First-principles data

[PBE] ThCr2Si2-type Co₂LaP₂ (space group No. 139) (remark: other calculations of this phase find no net moment): magnetic moment = 0.91 μB/formula unit
[r2SCAN+rVV10] SnHfLu₂S₆ (space group No. 146): magnetic moment = 0.00 μB/formula unit
[r²SCAN] Mn₄LuSi₂ (space group No. 136): magnetic moment = 0.00 μB/formula unit
[r²SCAN] spinel Rh₂MgO₄: magnetic moment = 0.00 μB/formula unit
[PBE] VZrH₃ (space group No. 63) (remark: another spin order may be lower): magnetic moment = 0.59 μB/formula unit
[r²SCAN] MgCN2 (space group R-3m): magnetic moment = 0.00 μB/formula unit
[PBE] La2Sc2FeRh (space group Pnma): magnetic moment = 0.00 μB/formula unit
[PBEsol] Li2Zn3O4 (space group P-4m2): magnetic moment = 0.00 μB/formula unit